Computed values

| Crystal | Symmetry | Functional | Result |
|---|---|---|---|
| Al2O5V | No. 63 | r²SCAN+rVV10 | volume of the conventional unit cell 319.0 Å³; number of atoms in the cell 32 |
| BaCsF3 | No. 161 | r²SCAN+SOC | unit cell volume (hexagonal axes, 30 atoms) 745.5 Å³; volume per atom 24.85 Å³ |
| Zr3Ti3CuSe2 | P-62m | rev-vdW-DF2 | conventional cell volume (9 atoms) 156.6 Å³ |
| YCuSi | P4/nmm | BEEF-vdW | volume of the unit cell 111.1 Å³; number of atoms in the cell 6 |
| AlB2N2P | No. 119 | PET-OMAD-S (machine-learned potential) | volume of the conventional unit cell (Z = 2) 112.1 Å³ |
| AuBi3Ca6Cu2 | No. 71 | r2SCAN | unit-cell volume 642.4 Å³; number of atoms in the cell 24 |
| ZnO | P42/mmc | MS-B86bl | unit cell volume 49.52 Å³; number of atoms in the cell 4; volume per atom 12.38 Å³ |
| åkermanite (dicalcium magnesium disilicate) | - | optB86b-vdW | cell volume V 306.5 Å³; number of formula units Z 2 |
| HgTe4Zn3 | No. 121 | r2SCAN | volume of the unit cell 481.6 Å³; number of formula units Z 2; volume per atom 30.10 Å³ |
| GaN2Sc | No. 156 | r2SCAN | unit cell volume 51.90 Å³; number of formula units Z 1; volume per atom 12.98 Å³ |
| Cs2PbF6 | P-3m1 | PET-MAD-S 1.6 (machine-learned potential) | conventional cell volume 178.8 Å³; number of formula units Z 1 |
| MoN2Nb | No. 44 | PBEsol | conventional cell volume 82.08 Å³; number of formula units Z 2 |
| Y3Zn2Ga | P-3m1 | HSE06 | cell volume V 137.8 Å³; number of formula units Z 1; volume per atom 22.97 Å³ |
| FI2La | No. 194 | rVV10 | volume of the conventional unit cell (8 atoms) 251.7 Å³ |
| AlLa2Rh2 | No. 15 | r2SCAN | unit cell volume (20 atoms) 445.2 Å³ |
| L12 Fe3Pt | - | CHGNet 0.3.0 (machine-learned potential) | unit cell volume 52.00 Å³; number of atoms in the cell 4; volume per atom 13.00 Å³ |
| calcium digermanide (CaGe2) | No. 139 | PBEsol | volume of the conventional unit cell (Z = 2) 140.5 Å³ |
| AlAsGa2SSe2 | No. 8 | LDA | unit cell volume (Z = 2) 320.5 Å³ |
| Al2C2Cr3W | No. 156 | PBE | volume of the unit cell (Z = 1) 94.29 Å³; volume per atom 11.79 Å³ |
| BaPtS2 | No. 63 | r²SCAN+rVV10 | unit-cell volume 407.0 Å³; number of atoms in the cell 16; volume per atom 25.44 Å³ |
| MoSb2 | No. 58 | PBE | cell volume V (6 atoms) 143.7 Å³ |
| BaGe2P2 | No. 12 | rVV10 | volume of the unit cell 250.0 Å³; number of formula units Z 2; volume per atom 25.00 Å³ |
| A15 V3Sn | Pm-3n | PBEsol | unit cell volume (8 atoms) 117.7 Å³ |
| Al26InP27 | No. 216 | B3LYP | volume of the conventional unit cell (216 atoms) 4575 Å³; volume per atom 21.18 Å³ |